Calculated properties

When D022 TaPd3 in I4/mmm (-0.5% biaxial strain in the (110) plane) is calculated with DFT (PBEsol), the theoretical energy band gap is 0.00 eV.

We ran rMS-RPBEl on tetragonal Sr2TeSe2 in I4/mmm, #139 (P = 1 GPa) and found that its electron band mass is 0.32 m₀.

When tetragonal KNa4Ca4V4O16F in I-4, #82 is calculated with r2SCAN meta-GGA, the mean linear thermal expansion coefficient at 300 K within the full quasi-harmonic approximation (r2SCAN) is 18.0 10⁻⁶/K, the fraction of the positive contribution to thermal expansion canceled by modes with negative Grüneisen parameters at 300 K (r2SCAN) is 0.00 % and the absolute deviation of the average CLTE at 300 K from 17 × 10⁻⁶/K, calculated with r²SCAN is 0.5 10⁻⁶/K.

When alpha-Sr2CrO4 in I4/mmm, #139 is calculated with r²SCAN+U shifted to the HSE06 gap, the long-wavelength index of refraction is 2.14, the electronic dielectric constant is 4.60, the real part of the complex refractive index at 589 nm is 2.26, the Δn(λ → ∞) is 0.075, the Δn(589 nm) is 0.080 and the photon energy at which the direct absorption coefficient reaches 1 μm⁻¹ is 2.53 eV.

We ran r²SCAN+rVV10 on rhombohedral CuAsTeSe in R3m, #160 and found that its electron effective mass mn* (density of states) is 1.8 m₀, its effective density of states in the conduction band at 300 K is 6.3e+19 cm⁻³, its energy separation to the next conduction band is 0.97 eV, its mh is 0.40 m₀, its valence-band density-of-states effective mass is 1.5 m₀ and its effective valence band density of states (300 K) is 4.5e+19 cm⁻³.

When Sr3Cu2WO9 in P-3m1 is calculated with r²SCAN+U, the volume per atom is 11.9 Å^3/atom.

We ran r²SCAN+rVV10 on monoclinic Pt(NH3)2(OH)2Cl2 in P2_1/m, #11 and found that its volume per atom is 10.3 Å^3/atom.

When orthorhombic Ti3O3N2 in Cmcm, #63 (gap: own, wavelength: 365, period: 100, width: 30, height: 150) is calculated with Meep, on r²SCAN+U, the 365 nm extinction ratio as a wire-grid polarizer is 18.1 dB and the wire-grid polarizer transmittance at 365 nm is 72 %.

We ran r2SCAN meta-GGA on Ti4CoPd3 in P4/mmm and found that its g(EF) is 0.85 per eV per atom.

When monoclinic Ba2VCl6 in P2_1/c, #14 is calculated with r²SCAN+U+rVV10, the m*h,b is 39 m₀.

We ran r2SCAN meta-GGA on LaNiPdP2 in P4/nmm (remark: metallic, and in good metals electrons carry most of the heat) and found that its K/μ is 2.05, its longitudinal sound velocity is 5.54 km s⁻¹, its transverse speed of sound is 3.01 km s⁻¹, its Debye-averaged speed of sound is 3.36 km s⁻¹, its θ_Debye is 392 K and its κph,min is 0.99 W/mK.

When the (001) facet of orthorhombic (SF3)(BF4) in Cmc2_1, #36 is calculated with r²SCAN+rVV10, the E_surf is 0.14 J m-2.

When fluorite-type NiSi2 ((110) in-plane biaxial strain of +0.75%) is calculated with DFT-LDA, the lowest optical phonon frequency at Γ (imaginary shown as negative) is 308.2 cm⁻¹.

When B2 VRu in Pm-3m, #221 is calculated with r2SCAN meta-GGA, the mean phonon frequency ⟨ω⟩ for V atoms is 203 cm⁻¹ and the mean phonon frequency ⟨ω⟩ for Ru atoms is 138 cm⁻¹.

When the (100) surface of AgGaGeO4 in I-4 (ending in O over O and AgGaGe) is calculated with r2SCAN meta-GGA, the E_surf is 1.01 J m-2.

When HfSi2O3N2 in Cm is calculated with r2SCAN meta-GGA, the magnetization M is 0.00 μ_B/atom.

We ran r2SCAN meta-GGA on rhombohedral Ba3Cr2S6 in R-3c, #167 and found that its Weiss temperature is -104 K.

We ran r²SCAN+rVV10 on orthorhombic YCuMnTe3 in Cmcm, #63 and found that its single-axis rms displacement u_rms (Y, 298 K) is 0.115 Å, its single-axis rms displacement u_rms (Cu, 298 K) is 0.140 Å, its single-axis rms displacement u_rms (Mn, 298 K) is 0.131 Å and its single-axis rms displacement u_rms (Te, 298 K) is 0.114 Å.

We ran r2SCAN meta-GGA on rhombohedral Pb4Sn3S7 in R3m, #160 and found that its volume per atom is 25.8 Å^3/atom.

We ran r2SCAN meta-GGA on Mg2Pd6B in Fm-3m and found that its mean Bader atomic volume of magnesium is 5.7 Å³, its mean Bader atomic volume of palladium is 18.9 Å³ and its mean Bader atomic volume of boron is 5.7 Å³.

When ZnAl3ON3 in P3m1 (temperature: 300, grain: 20, mass of: Al, mass: 69.7) is calculated with Boltzmann equation in PET-MAD, on a structure that the potential relaxed and DFT didn't, with Al's mass set to 69.7, the relative coherence contribution to the lattice thermal conductivity at 300 K (BTE, machine-learned potential, mass of one element modified) is 0.00 %, the 4ph share of the total scattering rate of heat-carrying phonons at 300 K (phonon BTE with an ML potential, mass substitution on one element) is 5.0 %, the mean free path Λ50 at which the normalized cumulative κ_lat reaches 0.5 (BTE with an ML potential, one element's mass modified, T = 300 K) is 178.9 nm, the lattice thermal conductivity along the a axis at 300 K from the Boltzmann transport equation using a machine learning interatomic potential, with the mass of one element altered is 95.03 W/mK, the BTE-calculated LTC along the b axis at 300 K using a machine-learned force field with one element assigned a different mass is 95.03 W/mK and the lattice thermal conductivity along the c axis at 300 K (BTE, machine-learning potential) with the atomic mass of one element changed is 50.54 W/mK.

When orthorhombic Ti3ZnN in Cmcm, #63 is calculated with r2SCAN meta-GGA, the Fermi-level DOS projected onto Ti 3d orbitals (per eV per Ti atom) is 0.95, the Fermi-level DOS projected onto Zn 3d orbitals (per eV per Zn atom) is 0.031 and the Fermi-level DOS projected onto N 2p orbitals (per eV per N atom) is 0.032.

When monoclinic Na2MnHfS4 in P2/m, #10 is calculated with r2SCAN meta-GGA, the binding energy per atom relative to free atoms (SOC included) is 4.43 eV/atom.

When a neutral O vacancy in 6H-SrIrO3 in C2/c (site 8f at 0.23 0.26 0.26, O-rich) is calculated with r2SCAN meta-GGA, the formation energy without structural relaxation is 3.57 eV and the change in total magnetization is 0.3 μB.